DFT results

Crystal  Symmetry  Theory  VB spin splitting [meV]  Spin-splitting coefficient αVB [eV Å]  Spin-orbit-induced spin splitting in the conduction band [meV]  Conduction-band spin-splitting coefficient α [eV Å]
HfLiRbSe3  P2_1/m, no. 11  r2SCAN with spin–orbit coupling  0.00  0.00  0.00  0.00